First-principles data

RhCuAl<sub>3</sub> intermetallic in I4mm, #107 / DFT-PBEsol (remark: without LO-TO splitting) / highest phonon wavenumber at q = 0 (without LO–TO splitting): 348 1/cm
BaCuCoF6 in C2 / r2SCAN+U / elastic constant C<sub>46</sub>: -10.4 GPa
rubidium europium chloride Rb<sub>2</sub>EuCl<sub>5</sub> in Pnma, #62 / r2SCAN+rVV10 / μ_0M_s: 0.30 T
Ca<sub>2</sub>Pd<sub>2</sub>Bi intermetallic in C2/c, #15, (010) face, thickness t = 5.6 Å / vdW-DF (remark: doubtful) / near-Fermi-level density of states (DOS, window half-width ≈ 0.2 eV): 0.384 states/eV per atom
Cd<sub>5</sub>PbS<sub>3</sub>Se<sub>3</sub> in Cm, #8, neutral Li interstitial defect, cell size N<sub>atoms</sub> = 36 / r2SCAN+rVV10 (remark: doubtful: the moment doesn't fit the electron count, so bands are partly filled on this k-mesh) / total magnetic moment per cell: 0.750 μB / maximum site-projected spin moment: 0.116 μB
ZrPt5Ga in P4/mmm / DFT-r2SCAN / V/N: 16.4 Å³/atom
alpha-CsSO2F in Pnma / DFT-r2SCAN / distance to the convex hull: 53 meV atom⁻¹ / atomization energy per atom: 3.96 eV per atom / mass density: 3.40 g/cm³
zircon-type yttrium orthovanadate / DFT-HSE06 (remark: doubtful: it includes the strain energy of another functional's geometry) / ΔH<sub>f</sub>: -3.21 eV per atom
C<sub>5</sub>H<sub>5</sub>CuIN<sub>3</sub>O<sub>2</sub> in P2<sub>1</sub>/c, #14 / r2SCAN+rVV10 / EFG V<sub>zz</sub> (Cu): -4.88 ×10²¹ V/m² / EFG asymmetry parameter η at the Cu site: 0.42 / magnitude of e²qQ/h at the Cu site: 26.0 MHz / highest nuclear quadrupole resonance frequency of copper: 13.4 MHz / EFG V<sub>zz</sub> (I): 22.5 ×10²¹ V/m² / EFG asymmetry parameter η at the I site: 0.97
stannite HgCu<sub>2</sub>SiTe<sub>4</sub> / DFT-r2SCAN / V/N: 28.0 Å³/atom
lanthanum nickel oxide La<sub>2</sub>Ni<sub>2</sub>O<sub>5</sub> in C2/c, #15 / Boltzmann equation in r2SCAN+U / wave-like tunneling fraction of the lattice thermal conductivity at room temperature from the Boltzmann transport equation with r2SCAN+U: 17.29 % / r2SCAN+U average phonon linewidth-to-frequency ratio at room temperature: 3.8 %
FeCo2Ge4 in C2/m / MACE-MPA-0 (machine-learned potential) / Voigt–Reuss–Hill shear modulus: 49.20 GPa / modulus of elasticity (Hill average): 123.5 GPa / ν<sub>VRH</sub>: 0.255 / longitudinal sound velocity v<sub>l</sub> (polycrystalline): 4.485 km/s / transverse elastic wave velocity in the polycrystal: 2.572 km/s / elastic Debye temperature θ<sub>D</sub>: 346.4 K
AgLaSrSeS<sub>2</sub> in Cmcm, #63 / r2SCAN+rVV10 / average Bader volume per Ag atom: 20.0 Å^3 / average Bader volume per Sr atom: 19.8 Å^3 / average Bader volume per La atom: 20.9 Å^3 / average Bader volume per Se atom: 31.5 Å^3 / average Bader volume per S atom: 31.6 Å^3
Sc<sub>3</sub>Fe<sub>7</sub>Al<sub>2</sub> intermetallic in R-3m, #166 / DFT-r2SCAN / average Bader volume per Sc atom: 11.4 Å^3 / average Bader volume per Fe atom: 17.1 Å^3 / average Bader volume per Al atom: 10.9 Å^3
praseodymium arsenide in P4/mmm, #123 / r2SCAN+rVV10 / L*: 75 / a* coordinate in CIELAB color space: -3 / CIE 1976 b* coordinate: 2 / C* value in CIELAB color space: 4
Zn2Sb in C2/m / DFT-r2SCAN / small-sphere absorption in water over the 400–700 nm range: 7.9 μm²/μm³ / small-sphere absorption in water over the 700–1350 nm range: 3.0 μm²/μm³
orthorhombic CuNi₄Nd in #65, +1.5% biaxial strain parallel to (001) / DFT-PBEsol (remark: doubtful: the run may have ended in a false, metastable or unconverged electronic or spin state) / near-Fermi-level density of states (DOS, window half-width ≈ 0.2 eV): 2.781 states/eV per atom / spin polarization near the Fermi level: 80.35 % / strain energy per atom: 12.74 meV atom⁻¹
cubic VPbO<sub>3</sub> / r2SCAN+U / EFG V<sub>zz</sub> (Pb): 0.00 ×10²¹ V/m² / EFG V<sub>zz</sub> (V): 0.00 ×10²¹ V/m² / EFG V<sub>zz</sub> (O): 2.50 ×10²¹ V/m² / EFG asymmetry parameter η at the O site: 0.00 / magnitude of e²qQ/h at the O site: 1.55 MHz / highest nuclear quadrupole resonance frequency of oxygen: 0.465 MHz
strontium palladium sulfide SrPd<sub>2</sub>S<sub>3</sub> in P4<sub>1</sub>2<sub>1</sub>2, #92 / DFT-r2SCAN / ΔH<sub>f</sub>: -1.03 eV per atom
La<sub>2</sub>IrZn intermetallic in P2<sub>1</sub>/m, #11 / DFT-r2SCAN / minimum iridium–zinc bond distance d<sub>min</sub>: 2.77 angstrom / minimum lanthanum–iridium bond distance d<sub>min</sub>: 3.01 angstrom
SrMn5P3 in Cmcm / DFT-r2SCAN / EFG V<sub>zz</sub> (Sr): -1.95 ×10²¹ V/m² / EFG asymmetry parameter η at the Sr site: 0.17 / magnitude of e²qQ/h at the Sr site: 14.3 MHz / highest nuclear quadrupole resonance frequency of strontium: 2.39 MHz
double perovskite MoNiBa<sub>2</sub>O<sub>6</sub> in Fm-3m, #225, temperature: 300 / DFT-HSE06 (remark: without scattering by spins) / lattice thermal conductivity along the most conductive direction at room temperature from the Boltzmann transport equation with HSE06: 5.78 W/(m·K) / mean phonon thermal conductivity κ<sub>ph</sub> at room temperature for isotopically pure material (Boltzmann transport, HSE06): 5.85 W/(m·K) / 300 K lattice thermal conductivity (LTC) along a from the Peierls–Boltzmann equation using HSE06: 5.78 W/(m·K) / lattice thermal conductivity along the b axis at room temperature from the Boltzmann transport equation with HSE06: 5.78 W/(m·K) / lattice thermal cond. κ<sub>latt</sub> ∥ c (T = 300 K, HSE06, Boltzmann eq.): 5.78 W/(m·K)
Mg<sub>11</sub>Ir<sub>4</sub>In<sub>9</sub> intermetallic in Cmmm, #65 / DFT-r2SCAN / ρλ figure of merit along the worst transport axis: 22.3 ×10⁻¹⁶ Ω m²
C<sub>24</sub>H<sub>26</sub>Cl<sub>2</sub>N<sub>4</sub>O<sub>12</sub> in P2/c, #13 / r2SCAN+rVV10 / magnitude of e²qQ/h at the Cl site: 4.65 MHz / highest nuclear quadrupole resonance frequency of chlorine: 2.61 MHz